Simulation summary

Hf2InN (R-3m); DFT (r2SCAN); unit cell volume (hexagonal axes, 12 atoms) 201.0 Å³
Ag2BiTaO6 (R-3, rhombohedral); DFT (r2SCAN); volume of the unit cell (hexagonal axes) 381.6 Å³; number of formula units Z 3; volume per atom 12.72 Å³
La4CuFeO8 (Cmmm); PBE+U; unit cell volume 392.8 Å³; number of formula units Z 2
FePd2Cu (I4/mmm); DFT (r2SCAN); unit cell volume (8 atoms) 108.0 Å³
LiRhTiO4 (Pmc2_1, orthorhombic); DFT-LDA; unit cell volume (Z = 2) 138.2 Å³
B2 YAu (Pm-3m); PET-OMAD-S (machine-learned potential); volume of the conventional unit cell 44.64 Å³; number of formula units Z 1
WFe2Pt3 (P4/mmm, tetragonal); DFT (PBEsol); volume of the unit cell (6 atoms) 83.98 Å³
GaAl3AsP2Sb (Amm2); DFT (r2SCAN); unit cell volume 370.4 Å³; number of atoms in the cell 16